Computed values

At the DFT-r2SCAN level, Zr4ReZn3 (P4/mmm) shows a spectral position of the reflectivity minimum of 740 nm and a dip reflectivity R_dip of 49 %.
According to DFT-r2SCAN, LaRuSi (P4/nmm, no. 129) has a spectral position of the reflectivity minimum of 740 nm and a dip reflectivity R_dip of 42 %.
At the DFT-r2SCAN level, ScPt2Sn (Cmcm, no. 63) shows a spectral position of the reflectivity minimum of 440 nm and a dip reflectivity R_dip of 43 %.
According to DFT-r2SCAN, ScZrRu2 (Fm-3m) has a spectral position of the reflectivity minimum of 440 nm and a dip reflectivity R_dip of 45 %.
At the DFT-r2SCAN level, Sr3Ga11 (Immm, no. 71) shows a spectral position of the reflectivity minimum of 660 nm and a dip reflectivity R_dip of 61 %.
At the DFT-r2SCAN level, ScCu2Zn (P63/mmc, no. 194) shows a spectral position of the reflectivity minimum of 530 nm and a dip reflectivity R_dip of 43 %.
According to DFT-r2SCAN, Y4MgAuZn2 (R-3m, no. 166) has a spectral position of the reflectivity minimum of 670 nm and a dip reflectivity R_dip of 48 %.
At the DFT-r2SCAN level, Sc2HfPd3 (Cmmm, no. 65) shows a spectral position of the reflectivity minimum of 440 nm and a dip reflectivity R_dip of 22 %.